Se5Th2 (#60), temperature: 600, carriers: holes, doping: 19 / AMSET, without screening, in r²SCAN with spin-orbit coupling / AMSET-predicted Seebeck coefficient α at n_h = 10¹⁹ cm⁻³ and T = 600 K 509 μV/K
AgCu5Sc6 (#65) / r2SCAN meta-GGA / unscreened intraband plasma energy 4.91 eV / lowest unscreened intraband plasma energy over electric-field directions 4.85 eV / lowest plasmon excitation energy 12.62 eV / −ε′/ε″ (633 nm) 0.41 / solar absorptance α_s (opaque) 40 % / luminous transmittance of a 10 nm thick film 54 %